{"formula": "Sr2GdOsO6", "sg": "C2/m", "xc": "a search for the first reaction (r2SCAN), in part estimated by learned potentials", "remark": "the crystal is unstable", "energy released on CO2 uptake [eV per molecule]": 1.83}